With r2SCAN with HSE06 band edges, we obtain for Zr on Sc's site in ZnSc2S4 [Fd-3m] (in the growth that favours it most) an E_form (EF at midgap) of -0.79 eV.